Calculated properties

We ran MS-B86bl on NiSiY [P6_3/mmc] and found that its conventional cell volume is 109.5 Å³ and its number of formula units Z is 2. When Ba2K5Sb3 [I4/mmm] is calculated with PET-MAD-S 1.6 (machine-learned potential), the volume of the unit cell (Z = 2) is 886.7 Å³ and the volume per atom is 44.34 Å³. We ran r²SCAN on Hf3NSc [Pmn2_1] and found that its volume of the unit cell (10 atoms) is 186.7 Å³. When Br2Sn [Pnma] is calculated with r2SCAN+rVV10, the unit cell volume (Z = 4) is 374.0 Å³. When InAl4AsPSb3 [Cm] is calculated with MACE-MPA-0 (machine-learned potential), the unit cell volume (20 atoms) is 545.0 Å³ and the volume per atom is 27.25 Å³. We ran r²SCAN on CuGe15O48Sn8 [P1] and found that its unit cell volume (Z = 1) is 956.9 Å³. We ran HSE06 on Nb2Ru3 [I4/mmm] and found that its unit cell volume (Z = 2) is 154.2 Å³. When BaBi2Ti [Cmcm] is calculated with PET-OMAD-S (machine-learned potential), the volume of the unit cell is 516.0 Å³ and the number of atoms in the cell is 16. When CuGaSe2 [P3m1] is calculated with PET-OMat-S (machine-learned potential), the cell volume (4 atoms) is 91.68 Å³ and the volume per atom is 22.92 Å³. When Cd4S2SeTe [P3m1] is calculated with MACE-MPA-0 (machine-learned potential), the volume of the unit cell is 238.3 Å³ and the number of formula units Z is 1. We ran r²SCAN on Ag2AuNaS2 [C2/m] and found that its volume of the unit cell is 303.3 Å³ and its number of formula units Z is 2. We ran MACE-MPA-0+D3(BJ) (machine-learned potential) on Ga6As2SbP3 [Cm] and found that its unit-cell volume (Z = 2) is 539.5 Å³.